Computed values

When HfZrMoRh in F-43m is calculated with DFT (r2SCAN), the cell volume V is 282.2 Å³ and the number of formula units Z is 4.